DFT results

r2SCAN+rVV10 with HSE06 band edges predicts that the Se self-interstitial (Se_i) in As2Se2S in C2/m, No. 12 (remark: further charges may be stable) has a transition level (0/2+) above E_v of 0.14 eV and a transition level (0/2+) below E_c of 0.97 eV.